Calculated properties

We ran rVV10 on monoclinic ordered Zr0.5Ti0.5S3 in Pm (+5.4% shear strain between [010] and [001]) and found that its lowest zone-center optical phonon frequency (negative if imaginary) is 46.92 cm^-1.
We ran r2SCAN meta-GGA on a tetragonal ordered HgSe0.2Te0.8(100) slab in I-4 (20.3 Å film) and found that its γ_surf is 0.2 J m-2.